compound & space group & functional & distance between the nearest carbon and hydrogen atoms [angstrom] & distance between the nearest carbon and nitrogen atoms [angstrom] & first-neighbor distance r(C–C) [angstrom] & distance between the nearest carbon and sulfur atoms [angstrom] & distance between the nearest carbon and selenium atoms [angstrom] \\
\hline
C18H10N2SSe & Pmn21 & r²SCAN+rVV10 & 1.08 & 1.31 & 1.37 & 1.76 & 1.91 \\